Computed values

Within HSE06+BSE, C16H11ClO (P1) is found to have a binding energy of the lowest direct exciton of 2.038 eV and an energy of the lowest bright exciton of 2.357 eV.
Within HSE06+BSE, tetragonal Rb₂TeO₄ (I4̄2m, #121) is found to have a binding energy of the lowest direct exciton of 3.199 eV and an energy of the lowest bright exciton of 2.808 eV.
Within HSE06+BSE, tetragonal TiSiO₄ (I4̄m2, #119) is found to have a binding energy of the lowest direct exciton of 2.324 eV, an energy of the lowest bright exciton of 3.745 eV and a refractive index at 589 nm with excitons of 1.655.
Within HSE06+BSE, trigonal ScInPbCl₆ (P312, #149) is found to have a binding energy of the lowest direct exciton of 0.846 eV, an energy of the lowest bright exciton of 3.543 eV and a refractive index at 589 nm with excitons of 2.113.
Experimentally, unstrained HgCl2 (orthorhombic, Pnma) has a refractive index of 1.859 (at 589 nm). Within G0W0+BSE, orthorhombic HgCl₂ (Pnma, #62) (+4.5% biaxial strain in the (100) plane) is found to have a binding energy of the lowest direct exciton of 1.158 eV and a refractive index at 589 nm with excitons of 1.869.
rhombohedral CsIF₆ (R3̄m, #166) was studied in HSE06+BSE, where its binding energy of the lowest direct exciton equals 2.347 eV, its energy of the lowest bright exciton equals 2.913 eV, its onset of strong absorption (10 per μm) equals 2.826 eV, its reflectance at 589 nm equals 6.708 % and its refractive index at 589 nm equals 1.699.
In experiments on CaB2F8 (Pbca), the refractive index is 1.36 (single crystal, at 589 nm, middle principal value). CaB2F8 (P-3m1) was studied in HSE06+BSE, where its binding energy of the lowest direct exciton equals 1.841 eV, its energy of the lowest bright exciton equals 8.957 eV and its refractive index at 589 nm with excitons equals 1.429.
Experimentally, BeCl2 (phase not stated) has a refractive index of 1.719 (293 K). Within HSE06+BSE, alpha-BeCl2 (Ibam) is found to have a binding energy of the lowest direct exciton of 1.092 eV, an energy of the lowest bright exciton of 7.098 eV and a refractive index at 589 nm with excitons of 1.798.